Computed values

We ran HSE06 on Au1 Ga3 Sc2 (P3m1) and found that its mean density of states in a window of roughly ±0.4 eV centred on E$_{F}$ is 0.198 states/eV per atom.
We ran r2SCAN on Fe4 Mn1 Ni2 Pt3 (C2/m) and found that its mean density of states in a window of roughly ±0.4 eV centred on E$_{F}$ is 0.614 states/eV per atom, its spin polarization near the Fermi level is -56.02 % and its maximum atom-resolved spin moment is 3.804 μB.
We ran r2SCAN on a neutral Ta self-interstitial (Ta$_\text{i}$) in Al1 Ta1 (P6$_{3}$/mmc) (simulation box of 36 atoms) and found that its mean density of states in a window of roughly ±0.4 eV centred on E$_{F}$ is 0.429 states/eV per atom.
When Ga3 In3 P1 Sb5 (Pmm2) ((001)-plane biaxial strain: -3.6%) is calculated with N12-SX, the mean density of states in a window of roughly ±0.4 eV centred on E$_{F}$ is 0.282 states/eV per atom.
We ran N12 on Au2 Ti1 (I4/mmm) and found that its mean density of states in a window of roughly ±0.4 eV centred on E$_{F}$ is 0.859 states/eV per atom.
When a substitutional Zn impurity at the Ag site (Zn$_\text{Ag}$) (next to 9 Ag and 3 Au) in Ag5 Au1 (P$\bar{6}$2m) (substituted fraction x = 1/30) is calculated with r2SCAN+SOC (remark: doubtful), the mean density of states in a window of roughly ±0.4 eV centred on E$_{F}$ is 0.283 states/eV per atom.
We ran r2SCAN+SOC on Rb substituting for Ba (next to 6 Ba, 3 Pt and 4 Si) in Ba2PtSi (Amm2) (1 in 16) and found that its mean density of states in a window of roughly ±0.4 eV centred on E$_{F}$ is 0.543 states/eV per atom.
When Hf5 P8 Sc3 (R$\bar{3}$m) is calculated with r2SCAN, the mean density of states in a window of roughly ±0.4 eV centred on E$_{F}$ is 0.339 states/eV per atom.
We ran r2SCAN+SOC on Mg3 Nb1 Pt6 Ta2 (Cmmm) and found that its mean density of states in a window of roughly ±0.4 eV centred on E$_{F}$ is 0.391 states/eV per atom and its alloy formation enthalpy from the P4/mmm parent compounds MgTaPt$_{2}$ and MgNbPt$_{2}$ is -1.885 meV per atom.
When Cu3 Mg1 Ni2 (C2/m) is calculated with optB86b-vdW, the mean density of states in a window of roughly ±0.4 eV centred on E$_{F}$ is 0.632 states/eV per atom.
When Hf3 Ru4 Zr1 (Pmmm) is calculated with BEEF-vdW, the mean density of states in a window of roughly ±0.4 eV centred on E$_{F}$ is 0.313 states/eV per atom.
We ran HSE12s on a substitutional Pd impurity at the Ru site (Pd$_\text{Ru}$) in Co5 Ru1 Ta2 (Cmmm) (substituted fraction x = 1/4) and found that its mean density of states in a window of roughly ±0.4 eV centred on E$_{F}$ is 0.265 states/eV per atom.
When Sc2Rh5B2Si (P4/mbm) is calculated with HISS, the mean density of states in a window of roughly ±0.4 eV centred on E$_{F}$ is 0.162 states/eV per atom.
We ran vdW-DF-cx on Ge1 P1 Sb1 Zn1 (Cm) and found that its mean density of states in a window of roughly ±0.4 eV centred on E$_{F}$ is 0.080 states/eV per atom.
We ran mTASK on FeCo3Ni3 (P63/m) and found that its mean density of states in a window of roughly ±0.4 eV centred on E$_{F}$ is 0.635 states/eV per atom, its spin polarization near the Fermi level is -59.95 % and its maximum atom-resolved spin moment is 3.034 μB.
We ran SCAN+rVV10 on zirconium silicon telluride (P4/nmm) and found that its mean density of states in a window of roughly ±0.4 eV centred on E$_{F}$ is 0.216 states/eV per atom.